DFT results

[r2SCAN meta-GGA] hexagonal BrCu2Sr2 (P-6m2): formation energy = -0.79 eV/atom
[r2SCAN meta-GGA] Cs2GaH4I (P4/nbm): formation energy = -0.63 eV/atom
[SevenNet-0 (machine-learned potential)] trigonal Al3CuPt (P3m1): formation energy = -0.63 eV/atom
[DFT (PBE)] tetragonal Cs2N4WZr (I-4): formation energy = -0.81 eV/atom
[r2SCAN+rVV10] Fe2Cl5 (C2/m): formation energy = -1.13 eV/atom
[r2SCAN meta-GGA] tetragonal AlFeNi2 (I4/mmm): formation energy = -0.35 eV/atom
[r2SCAN meta-GGA] La3InB (Pm-3m): formation energy = -0.27 eV/atom
[r2SCAN+rVV10] BaInSe2Br (C2221): formation energy = -1.57 eV/atom
[r2SCAN meta-GGA] monoclinic MoS4Ta (Pm): formation energy = -1.08 eV/atom
[PBE+U] Sr6Co3NiO12 (P1): formation energy = -2.32 eV/atom
[r2SCAN meta-GGA] triclinic copper aluminate (P-1): formation energy = -2.47 eV/atom [measured: CuAl2O4 (Fd-3m): formation enthalpy -1823 kJ/mol (298 K)]
[r2SCAN+D4] Sb2PoSe2 (R-3m): formation energy = -0.12 eV/atom
[DFT (PBEsol)] tetragonal Mg4Ru2Y3 (I4/mmm): formation energy = -0.18 eV/atom
[DFT (PBE)] trigonal AlN2Nb (P3m1) (remark: doubtful: it includes the strain energy of another functional's geometry): formation energy = -0.92 eV/atom
[r2SCAN+rVV10] rhombohedral F6TaTl (R-3): formation energy = -3.22 eV/atom
[SevenNet-0 (machine-learned potential)] AuNi2Si (Fm-3m): formation energy = -0.14 eV/atom